First-principles data

| Formula | Space group | Functional | Atomic volume [Å³/atom] |
|---|---|---|---|
| Bi3ScS6 | Pnnm | DFT-HSE06 | 25.4 |
| ZrTaSi | P-62m, #189 | PET-OMAD-S (machine-learned potential) | 17.6 |